Within r²SCAN, SiO2(amorphous)/HfO2(largely crystalline) with a layer of 75% Sc–25% C mixed oxide (remark: a learned potential made the glass) is found to have a ΔVt of -0.112 V, a Δt (thickness added to the stack) of 2.529 Å and an E_form per cation w.r.t. crystalline oxide of 0.174 eV.